{"formula": "Ti2MoSeTe5", "sg": "Cm", "xc": "PBEsol+DMFT", "electronic specific heat coefficient [mJ/(mol K²)]": 25.389}
{"formula": "WTa2VC3", "sg": "R3m", "xc": "PBEsol+DMFT", "electronic specific heat coefficient [mJ/(mol K²)]": 7.420}
{"formula": "lithium iridium silicide (Li2IrSi3)", "sg": "P6_3/mmc", "xc": "DFT-r2SCAN", "E_above_hull [meV atom⁻¹]": 0.0, "atomization energy per atom [eV per atom]": 4.56, "total DOS at the Fermi energy [per eV per atom]": 0.24, "bare electronic specific heat coefficient γ [mJ/(mol K²)]": 3.42, "crystal density [g/cm3]": 5.70, "ΔH_f (incl. SOC) [eV per atom]": -0.509, "measured": "Li2IrSi3 (trigonal, P31c): Sommerfeld coefficient 5.298 mJ/(mol K²) (specific heat)"}
{"formula": "K2ZnZrSe3S", "sg": "Pm", "xc": "r²SCAN+rVV10, harmonic", "band-edge frequency ratio f_upper/f_lower of the first phononic bandgap calculated with r2SCAN (1 if no gap exists)": 1, "zero-point energy (r2SCAN) [meV atom⁻¹]": 27.0, "S_vib(298 K, r2SCAN) [J/(mol K)]": 296.8}
{"formula": "ScNiRhZn intermetallic", "sg": "F-43m", "xc": "DFT-r2SCAN", "E_above_hull [meV atom⁻¹]": 51, "atomization energy per atom [eV per atom]": 4.51, "total DOS at the Fermi energy [per eV per atom]": 0.48, "bare electronic specific heat coefficient γ [mJ/(mol K²)]": 4.56, "crystal density [g/cm3]": 8.00}
{"formula": "zirconium molybdenum silicide (ZrMoSi)", "sg": "I4/mmm", "xc": "PBEsol+DMFT", "electronic specific heat coefficient [mJ/(mol K²)]": 3.807}
{"formula": "MgPt4Zn3", "sg": "I4/mmm", "xc": "DFT-r2SCAN", "E_above_hull [meV atom⁻¹]": 0.0, "atomization energy per atom [eV per atom]": 4.32, "total DOS at the Fermi energy [per eV per atom]": 0.21, "bare electronic specific heat coefficient γ [mJ/(mol K²)]": 4.00, "crystal density [g/cm3]": 14.39, "ΔH_f (incl. SOC) [eV per atom]": -0.678}
{"formula": "bismuth chromium selenide (BiCrSe2)", "sg": "R-3m", "xc": "r²SCAN+rVV10", "E_above_hull [meV atom⁻¹]": 16, "atomization energy per atom [eV per atom]": 3.52, "total DOS at the Fermi energy [per eV per atom]": 0.14, "bare electronic specific heat coefficient γ [mJ/(mol K²)]": 1.36, "crystal density [g/cm3]": 7.14, "ΔH_f (incl. SOC) [eV per atom]": -0.590}
{"formula": "calcium gallium phosphide (Ca3Ga2P4)", "sg": "C2/c", "xc": "DFT-r2SCAN", "vibrational entropy at 50 K [J/(mol K)]": 19.8, "vibrational entropy at 100 K [J/(mol K)]": 77.4, "vibrational entropy at 200 K [J/(mol K)]": 185.4, "vibrational entropy at 298 K [J/(mol K)]": 263.7, "vibrational entropy at 600 K [J/(mol K)]": 412.2, "vibrational entropy at 1000 K [J/(mol K)]": 525.6}
{"formula": "Zr3Ir2CuGa2Al", "sg": "Amm2", "xc": "DFT-r2SCAN", "E_above_hull [meV atom⁻¹]": 14, "atomization energy per atom [eV per atom]": 5.75, "total DOS at the Fermi energy [per eV per atom]": 0.21, "bare electronic specific heat coefficient γ [mJ/(mol K²)]": 4.50, "crystal density [g/cm3]": 9.68, "ΔH_f (incl. SOC) [eV per atom]": -0.807}
{"formula": "barium calcium copper oxide (BaCaCuO3)", "sg": "C2/m", "case": "(1 0 0) face, d_slab = 12.4 Å", "xc": "PBEsol+DMFT", "electronic specific heat coefficient [mJ/(mol K²)]": 2.862}
{"formula": "AgAu2Te4", "sg": "I41/a", "xc": "r²SCAN+rVV10", "E_above_hull [meV atom⁻¹]": 61, "atomization energy per atom [eV per atom]": 2.99, "total DOS at the Fermi energy [per eV per atom]": 0.41, "bare electronic specific heat coefficient γ [mJ/(mol K²)]": 6.72, "crystal density [g/cm3]": 8.94, "ΔH_f (incl. SOC) [eV per atom]": -0.019}
{"formula": "BaZnAs2", "sg": "I4/mmm", "xc": "r²SCAN+rVV10", "E_above_hull [meV atom⁻¹]": 59, "atomization energy per atom [eV per atom]": 3.35, "total DOS at the Fermi energy [per eV per atom]": 0.13, "bare electronic specific heat coefficient γ [mJ/(mol K²)]": 1.20, "crystal density [g/cm3]": 5.96}
{"formula": "Lu4MgGe4", "sg": "Pnma", "xc": "r²SCAN, harmonic", "S_vib(298 K, r2SCAN) [J/(mol K)]": 343.8, "highest Γ-point phonon frequency without LO-TO splitting (r2SCAN) [cm⁻¹]": 290, "r²SCAN minimum phonon frequency (negative if imaginary, otherwise set to 0) [cm⁻¹]": 0, "min. optical phonon freq. at Γ (DFT-r2SCAN, neg. if imag.) [cm⁻¹]": 46, "average phonon frequency (r2SCAN) [cm⁻¹]": 137, "zero-point energy (r2SCAN) [meV atom⁻¹]": 25.5}
{"formula": "O3-sodium ferrite (NaFeO2)", "xc": "r²SCAN+U", "vibrational entropy at 50 K [J/(mol K)]": 2.0, "vibrational entropy at 100 K [J/(mol K)]": 12.8, "vibrational entropy at 200 K [J/(mol K)]": 45.2, "vibrational entropy at 298 K [J/(mol K)]": 74.4, "vibrational entropy at 600 K [J/(mol K)]": 136.0, "vibrational entropy at 1000 K [J/(mol K)]": 185.2, "measured": "standard entropy 88 J/(mol K) (trigonal, 298 K)"}
{"formula": "Pt7I8Br6", "sg": "Cmce", "xc": "r²SCAN+rVV10, harmonic, at constant volume", "r²SCAN-calculated harmonic lattice heat capacity C_v at 298 K [J/(mol K)]": 506}
{"formula": "Ca3ZnIn3Ge2", "sg": "P-62m", "xc": "DFT-r2SCAN", "E_above_hull [meV atom⁻¹]": 36, "atomization energy per atom [eV per atom]": 3.08, "total DOS at the Fermi energy [per eV per atom]": 0.31, "bare electronic specific heat coefficient γ [mJ/(mol K²)]": 6.66, "crystal density [g/cm3]": 5.28}
{"formula": "FeB-type LaSi", "sg": "Pnma", "xc": "PET-OMAD-S (machine-learned potential)", "softest optical mode frequency at q = 0 (negative if unstable) [cm⁻¹]": 81.50, "average linear thermal expansion coefficient at 300 K [ppm/K]": 12.60, "mean Gruneisen parameter ⟨γ⟩ (300 K)": 1.573, "constant-pressure heat capacity at 300 K [J/(mol K)]": 47.90, "entropy (298.15 K) [J/(mol K)]": 70.60, "measured": "linear thermal expansion coefficient 8.3 10⁻⁶/K (293 to 793 K)"}
{"formula": "cesium rubidium silver fluoride (Cs4RbAg3F12)", "sg": "I4/mmm", "xc": "DFT-r2SCAN", "E_above_hull [meV atom⁻¹]": 13, "atomization energy per atom [eV per atom]": 3.33, "total DOS at the Fermi energy [per eV per atom]": 0.06, "bare electronic specific heat coefficient γ [mJ/(mol K²)]": 2.6, "crystal density [g/cm3]": 5.09}
{"formula": "iridium vanadium telluride (IrV3Te8)", "sg": "C2/m", "xc": "r²SCAN+rVV10", "E_above_hull [meV atom⁻¹]": 85, "atomization energy per atom [eV per atom]": 3.95, "total DOS at the Fermi energy [per eV per atom]": 0.37, "bare electronic specific heat coefficient γ [mJ/(mol K²)]": 10.3, "crystal density [g/cm3]": 7.28, "ΔH_f (incl. SOC) [eV per atom]": -0.405}
{"formula": "cubic CsCdCl3", "sg": "Pm-3m", "xc": "DFT-PBEsol", "softest optical mode frequency at q = 0 (negative if unstable) [cm⁻¹]": 47.85, "average linear thermal expansion coefficient at 300 K [ppm/K]": 22.14, "mean Gruneisen parameter ⟨γ⟩ (300 K)": 1.676, "constant-pressure heat capacity at 300 K [J/(mol K)]": 125.15, "entropy (298.15 K) [J/(mol K)]": 235.50}
{"formula": "La3Sc2Ga4 intermetallic", "sg": "C2/m", "xc": "DFT-r2SCAN", "E_above_hull [meV atom⁻¹]": 77, "atomization energy per atom [eV per atom]": 4.04, "total DOS at the Fermi energy [per eV per atom]": 0.69, "bare electronic specific heat coefficient γ [mJ/(mol K²)]": 14.58, "crystal density [g/cm3]": 5.56}
{"formula": "titanium vanadium oxide (Ti2VO4)", "sg": "Fdd2", "xc": "r²SCAN+U", "vibrational entropy at 50 K [J/(mol K)]": 2.8, "vibrational entropy at 100 K [J/(mol K)]": 18.9, "vibrational entropy at 200 K [J/(mol K)]": 68.6, "vibrational entropy at 298 K [J/(mol K)]": 115.5, "vibrational entropy at 600 K [J/(mol K)]": 221.2, "vibrational entropy at 1000 K [J/(mol K)]": 305.9}
{"formula": "CrB-type ScGa", "xc": "PBEsol, quasi-harmonic to first order, at constant pressure, with the electrons' part, if any", "constant-pressure heat capacity at 300 K calculated with PBEsol [J/(mol K)]": 49.0}